Y2FeGa6 (111) (Fm-3m), 19.8-Å-thick slab
functional: PBEsol+DMFT
electronic heat capacity coefficient γ: 28.782 mJ/(mol K²)

HfNb2In (P4/mmm)
functional: PBEsol+DMFT
electronic heat capacity coefficient γ: 11.312 mJ/(mol K²)